Computed values

Formula; Symmetry; Method; Result
monoclinic Zn8Ag3; C2/m; DFT (r2SCAN); "optical dielectric constant (real part, 633 nm) -24; imaginary part of the dielectric function at 633 nm 22"
monoclinic C4H6N6O; Cc; r2SCAN+rVV10; energy spacing of the two uppermost valence bands 0.00 eV